First-principles data

Co1 Rh2 Te4 in C2/m; DFT (r2SCAN); occupation n_5p per Te atom: 4.2; E<sub>F</sub>-referenced center of mass of the occupied Te 5p partial DOS: -3.88 eV
Cl12 Cs1 Na3 Pb4 in Im-3; r2SCAN+rVV10; occupation n_5p per Cs atom: 6.0; normalized first moment of the occupied Cs 5p projected density of states about the VBM: -7.43 eV; occupation n_6s per Pb atom: 2.0; normalized first moment of the occupied Pb 6s projected density of states about the VBM: -6.49 eV; occupation n_6p per Pb atom: 1.3; occupation n_3p per Cl atom: 5.6
Al2 Cu1 Ni3 Ti2 in P3m1; DFT (r2SCAN); occupation n_3p per Al atom: 2.6; E<sub>F</sub>-referenced center of mass of the occupied Al 3p partial DOS: -3.17 eV
Cu1 Fe1 Ga2 Hf2 Ir2 in P-4m2; DFT (r2SCAN); occupation n_3d per Cu atom: 9.7; E<sub>F</sub>-referenced center of mass of the occupied Cu 3d partial DOS: -3.54 eV; occupation n_4s per Ga atom: 1.1; E<sub>F</sub>-referenced center of mass of the occupied Ga 4s partial DOS: -7.61 eV; occupation n_4p per Ga atom: 2.5; E<sub>F</sub>-referenced center of mass of the occupied Ga 4p partial DOS: -3.78 eV
Ge1 Pd3 Sn2 in P2<sub>1</sub>/m; DFT (r2SCAN); occupation n_4s per Ge atom: 1.5; E<sub>F</sub>-referenced center of mass of the occupied Ge 4s partial DOS: -8.67 eV; occupation n_4p per Ge atom: 2.6; E<sub>F</sub>-referenced center of mass of the occupied Ge 4p partial DOS: -3.73 eV
YbRhIn5 in P4/mmm; DFT (r2SCAN); occupation n_5s per In atom: 1.0; E<sub>F</sub>-referenced center of mass of the occupied In 5s partial DOS: -5.74 eV; occupation n_5p per In atom: 1.9; E<sub>F</sub>-referenced center of mass of the occupied In 5p partial DOS: -3.21 eV
As1 Cr1 Ru1 in P-62m; DFT (r2SCAN); occupation n_3d per Cr atom: 5.0; E<sub>F</sub>-referenced center of mass of the occupied Cr 3d partial DOS: -2.01 eV; occupation n_4d per Ru atom: 7.4; E<sub>F</sub>-referenced center of mass of the occupied Ru 4d partial DOS: -2.61 eV; occupation n_4s per As atom: 1.5; E<sub>F</sub>-referenced center of mass of the occupied As 4s partial DOS: -12.49 eV
Au1 Br1 S3 in P1; r2SCAN+rVV10; occupation n_5d per Au atom: 9.6; normalized first moment of the occupied Au 5d projected density of states about the VBM: -2.64 eV; occupation n_3p per S atom: 4.0; occupation n_4p per Br atom: 5.5; normalized first moment of the occupied Br 4p projected density of states about the VBM: -2.05 eV
Co1 Ga3 Ti2 in P6<sub>3</sub>/mmc; DFT (r2SCAN); occupation n_3d per Ti atom: 2.9; E<sub>F</sub>-referenced center of mass of the occupied Ti 3d partial DOS: -1.53 eV; occupation n_3d per Co atom: 7.9; E<sub>F</sub>-referenced center of mass of the occupied Co 3d partial DOS: -1.77 eV; occupation n_4s per Ga atom: 1.0; E<sub>F</sub>-referenced center of mass of the occupied Ga 4s partial DOS: -7.40 eV
C1 Cs1 Np1 O5 in P6<sub>3</sub>/mmc; r2SCAN+U; occupation n_5p per Cs atom: 5.9; normalized first moment of the occupied Cs 5p projected density of states about the VBM: -7.26 eV; occupation n_6d per Np atom: 1.5; normalized first moment of the occupied Np 6d projected density of states about the VBM: -4.32 eV; occupation n_5f per Np atom: 3.9; normalized first moment of the occupied Np 5f projected density of states about the VBM: -1.25 eV
Al2PuCmO6 in Cm; r2SCAN+U; Cm 6d orbital occupancy per atom: 1.1; ε_6d − E<sub>VBM</sub> (Cm, occupied states): -5.10 eV; Cm 5f orbital occupancy per atom: 7.1; ε_5f − E<sub>VBM</sub> (Cm, occupied states): -2.84 eV; occupation n_2p per O atom: 5.0; normalized first moment of the occupied O 2p projected density of states about the VBM: -4.69 eV
Br4 Ga1 La1 in C2/m; r2SCAN+rVV10; occupation n_5d per La atom: 1.6; occupation n_4f per La atom: 0.2; normalized first moment of the occupied La 4f projected density of states about the VBM: -1.83 eV; occupation n_4s per Ga atom: 2.0; normalized first moment of the occupied Ga 4s projected density of states about the VBM: -2.75 eV; occupation n_4p per Ga atom: 0.9
SrPbMo2O8 in I-4m2; DFT (r2SCAN); occupation n_6s per Pb atom: 1.9; normalized first moment of the occupied Pb 6s projected density of states about the VBM: -4.53 eV; occupation n_6p per Pb atom: 0.8; normalized first moment of the occupied Pb 6p projected density of states about the VBM: -3.29 eV; occupation n_4d per Mo atom: 3.4; normalized first moment of the occupied Mo 4d projected density of states about the VBM: -3.71 eV
Ce1 Cs1 Mo2 O8 in P-3m1; r2SCAN+U; occupation n_5p per Cs atom: 6.0; normalized first moment of the occupied Cs 5p projected density of states about the VBM: -8.59 eV; occupation n_5d per Ce atom: 1.0; normalized first moment of the occupied Ce 5d projected density of states about the VBM: -5.43 eV; occupation n_4f per Ce atom: 1.2; normalized first moment of the occupied Ce 4f projected density of states about the VBM: -0.32 eV
Au3 O4 in P2<sub>1</sub>/c; DFT (r2SCAN); occupation n_5d per Au atom: 8.9; E<sub>F</sub>-referenced center of mass of the occupied Au 5d partial DOS: -4.77 eV; occupation n_2p per O atom: 4.9; E<sub>F</sub>-referenced center of mass of the occupied O 2p partial DOS: -5.10 eV
Au1 In1 Zn11 in C2/m; DFT (r2SCAN); occupation n_5d per Au atom: 9.7; E<sub>F</sub>-referenced center of mass of the occupied Au 5d partial DOS: -5.61 eV; occupation n_3d per Zn atom: 10; E<sub>F</sub>-referenced center of mass of the occupied Zn 3d partial DOS: -7.91 eV; occupation n_5s per In atom: 1.8; E<sub>F</sub>-referenced center of mass of the occupied In 5s partial DOS: -4.89 eV
Cr1 O2 Pt1 in R-3m; r2SCAN+U; occupation n_5d per Pt atom: 8.6; E<sub>F</sub>-referenced center of mass of the occupied Pt 5d partial DOS: -2.96 eV; occupation n_3d per Cr atom: 4.1; E<sub>F</sub>-referenced center of mass of the occupied Cr 3d partial DOS: -3.84 eV; occupation n_2p per O atom: 5.0; E<sub>F</sub>-referenced center of mass of the occupied O 2p partial DOS: -5.97 eV
alpha-titanium phosphate (Ti(HPO<sub>4</sub>)<sub>2</sub>·H<sub>2</sub>O); r2SCAN+rVV10; occupation n_2p per O atom: 5.0; normalized first moment of the occupied O 2p projected density of states about the VBM: -2.83 eV
Tl2NpO4 in I4/mmm; r2SCAN+U; occupation n_6s per Tl atom: 1.8; normalized first moment of the occupied Tl 6s projected density of states about the VBM: -3.54 eV; occupation n_6p per Tl atom: 0.5; normalized first moment of the occupied Tl 6p projected density of states about the VBM: -3.21 eV; occupation n_6d per Np atom: 1.8; normalized first moment of the occupied Np 6d projected density of states about the VBM: -4.09 eV
Hf5 O12 Rb4 in P-3m1; DFT (r2SCAN); occupation n_4p per Rb atom: 5.9; normalized first moment of the occupied Rb 4p projected density of states about the VBM: -8.97 eV; occupation n_5d per Hf atom: 1.8; normalized first moment of the occupied Hf 5d projected density of states about the VBM: -2.98 eV; occupation n_2p per O atom: 5.0; normalized first moment of the occupied O 2p projected density of states about the VBM: -2.10 eV
C<sub>20</sub>H<sub>8</sub>N<sub>2</sub>S<sub>4</sub> in P2<sub>1</sub>/c; r2SCAN+rVV10; occupation n_2p per C atom: 2.7; normalized first moment of the occupied C 2p projected density of states about the VBM: -5.08 eV; occupation n_1s per H atom: 0.7; normalized first moment of the occupied H 1s projected density of states about the VBM: -6.63 eV; occupation n_2p per N atom: 3.5; normalized first moment of the occupied N 2p projected density of states about the VBM: -3.97 eV
Ba2Pt4SnBi3 in P-4m2; r2SCAN+rVV10; occupation n_5p per Sn atom: 2.9; E<sub>F</sub>-referenced center of mass of the occupied Sn 5p partial DOS: -3.02 eV; occupation n_6s per Bi atom: 1.8; E<sub>F</sub>-referenced center of mass of the occupied Bi 6s partial DOS: -11.37 eV; occupation n_6p per Bi atom: 3.5; E<sub>F</sub>-referenced center of mass of the occupied Bi 6p partial DOS: -3.53 eV
CaScGa in P4/nmm; DFT (r2SCAN); occupation n_3d per Sc atom: 1.7; E<sub>F</sub>-referenced center of mass of the occupied Sc 3d partial DOS: -1.10 eV; occupation n_4s per Ga atom: 1.4; E<sub>F</sub>-referenced center of mass of the occupied Ga 4s partial DOS: -5.86 eV; occupation n_4p per Ga atom: 3.4; E<sub>F</sub>-referenced center of mass of the occupied Ga 4p partial DOS: -1.12 eV
Hf1 Pd4 Sc1 in C2/m; DFT (r2SCAN); occupation n_3d per Sc atom: 1.7; E<sub>F</sub>-referenced center of mass of the occupied Sc 3d partial DOS: -2.34 eV; occupation n_5d per Hf atom: 2.8; E<sub>F</sub>-referenced center of mass of the occupied Hf 5d partial DOS: -2.78 eV; occupation n_4d per Pd atom: 9.3; E<sub>F</sub>-referenced center of mass of the occupied Pd 4d partial DOS: -3.05 eV
Ge1 Mn1 Nb1 in P-62m; DFT (r2SCAN); occupation n_4p per Ge atom: 3.1; E<sub>F</sub>-referenced center of mass of the occupied Ge 4p partial DOS: -3.77 eV
Ba3Pt2In9 in Immm; DFT (r2SCAN); occupation n_5p per In atom: 2.3; E<sub>F</sub>-referenced center of mass of the occupied In 5p partial DOS: -2.78 eV
NbCo3 in R-3m; DFT (r2SCAN); occupation n_4d per Nb atom: 4.4; E<sub>F</sub>-referenced center of mass of the occupied Nb 4d partial DOS: -3.10 eV; occupation n_3d per Co atom: 7.9; E<sub>F</sub>-referenced center of mass of the occupied Co 3d partial DOS: -1.96 eV
LiBaPuBr6 in P-31c; r2SCAN+U; occupation n_5p per Ba atom: 6.0; normalized first moment of the occupied Ba 5p projected density of states about the VBM: -12.19 eV; occupation n_6d per Pu atom: 1.8; occupation n_5f per Pu atom: 5.2; normalized first moment of the occupied Pu 5f projected density of states about the VBM: -0.56 eV; occupation n_4p per Br atom: 5.5
C2 Ga1 N1 Nb4 in P-6m2; DFT (r2SCAN); occupation n_4d per Nb atom: 3.6; E<sub>F</sub>-referenced center of mass of the occupied Nb 4d partial DOS: -3.67 eV; occupation n_4s per Ga atom: 1.1; E<sub>F</sub>-referenced center of mass of the occupied Ga 4s partial DOS: -6.58 eV; occupation n_4p per Ga atom: 2.1; E<sub>F</sub>-referenced center of mass of the occupied Ga 4p partial DOS: -3.10 eV
F1 La1 O4 Ru1 in C2/m; DFT (r2SCAN); occupation n_5d per La atom: 1.0; normalized first moment of the occupied La 5d projected density of states about the VBM: -4.52 eV; occupation n_4f per La atom: 0.2; normalized first moment of the occupied La 4f projected density of states about the VBM: -3.54 eV; occupation n_4d per Ru atom: 5.4; normalized first moment of the occupied Ru 4d projected density of states about the VBM: -5.75 eV
Co3 Ni1 Zr2 in R-3m; DFT (r2SCAN); occupation n_4d per Zr atom: 3.2; E<sub>F</sub>-referenced center of mass of the occupied Zr 4d partial DOS: -2.61 eV; occupation n_3d per Co atom: 7.7; E<sub>F</sub>-referenced center of mass of the occupied Co 3d partial DOS: -2.68 eV; occupation n_3d per Ni atom: 8.8; E<sub>F</sub>-referenced center of mass of the occupied Ni 3d partial DOS: -2.29 eV
Fe2 Si7 U3 in Cmmm; DFT (r2SCAN); occupation n_6d per U atom: 3.1; E<sub>F</sub>-referenced center of mass of the occupied U 6d partial DOS: -3.64 eV; occupation n_5f per U atom: 2.9; E<sub>F</sub>-referenced center of mass of the occupied U 5f partial DOS: -0.85 eV; occupation n_3d per Fe atom: 7.1; E<sub>F</sub>-referenced center of mass of the occupied Fe 3d partial DOS: -2.01 eV